DFT results

Q: What does r2SCAN+SOC give for PtCo4Ti (F-43m) (remark: doubtful)?
A: The total magnetic moment is 6.35 μB per formula unit.